Compound, Method, Remark, Work of separation per unit area [J/m²]
Ti2AlC(0001) [P63/mmc] grown on CdSe(110) [F-43m], r²SCAN+rVV10, this method failed a lab check: work of separation, 2.68